Simulation summary

Within DFT (r2SCAN), Y₂Sc₂Se₃S in No. 6 is found to have a mean distance from Se to its 6 nearest neighbours of 2.836 Å and a mean distance from S to its 6 nearest neighbours of 2.662 Å.